DFT results

According to r²SCAN with spin–orbit coupling, CdSbP in C2, No. 5 (remark: The undoped crystal's own electrons and holes change the coefficient by 10 μV/K or more up to 10¹⁸ per cm³ at 600 K and up to 10¹⁹ at 900 K, and the second set's often at heavier doping and lower temperature too. Those values hang on the gap, and on giving electrons and holes the same relaxation time. r2SCAN usually makes a gap too narrow. HSE06 gives these bands a gap of 0.69 eV) has an intrinsic Seebeck coefficient at room temperature with DOS scattering of -285 μV/K, an intrinsic Seebeck coefficient at 600 K with DOS scattering of -256 μV/K and an intrinsic Seebeck coefficient at 900 K with DOS scattering of -220 μV/K.

At the r2SCAN level, cesium scandium selenide (CsScSe₂) in R3m, No. 160 shows a me* of 0.66 m0.